DFT results

Formula & Space group & System & Method & Result \\
\hline
Cd3ZnS4 & P-43m & - & DFT (PBEsol) & average volume per atom 23 Å³/atom \\
Ga$_{2}$GeLi$_{2}$S$_{6}$ & Fdd2 & holes & HSE06 with spin–orbit coupling & Seebeck coefficient (1e+18 cm⁻³ doping, 900 K) 733 μV/K; Seebeck coefficient (1e+19 cm⁻³ doping, 900 K) 535 μV/K; Seebeck coefficient (1e+20 cm⁻³ doping, 900 K) 340 μV/K; Seebeck coefficient (1e+21 cm⁻³ doping, 900 K) 161 μV/K \\